{"formula": "BaCaCu4In2", "sg": "Pmm2", "xc": "SevenNet-l3i5 (machine-learned potential)", "cell volume [Å³]": 175.3, "number of formula units Z": 1}
{"formula": "WCo2Pt", "sg": "Cmcm", "xc": "DFT-PBEsol", "cell volume (16 atoms) [Å³]": 199.5}
{"formula": "Cs2Nb3O5F7", "sg": "C2/c", "xc": "r²SCAN+rVV10", "cell volume (Z = 4) [Å³]": 1155}
{"formula": "Sr4TiSnO8", "sg": "C2/m", "xc": "r²SCAN+D3(BJ)-ATM", "cell volume [Å³]": 394.5, "number of formula units Z": 2}